When MoO<sub>3</sub> (molybdenum oxide) (#57) (wavelength: 193) is calculated with DFT-HSE06, the HSE06 refractive index at 193 nm is 1.81 and the Δn at 193 nm (HSE06 bands) is 0.746.